First-principles data

NpO6Tl2Y (Fm-3m); r²SCAN; theoretical band gap 0.34 eV